| compound | symmetry | functional | result |
|---|---|---|---|
| TaNb2AsP2 | Imm2 | SG4 | unit cell volume 383.4 Å³; number of atoms in the cell 24 |
| Pd2CuAl3 | P-3m1 | LDA | unit cell volume (Z = 1) 80.27 Å³ |
| B2 RuAl | Pm-3m | PBEsol | conventional cell volume 26.36 Å³; number of formula units Z 1; volume per atom 13.18 Å³ |
| Sc2CBr2 | #166 | optB86b-vdW | unit cell volume (hexagonal axes, Z = 3) 296.6 Å³ |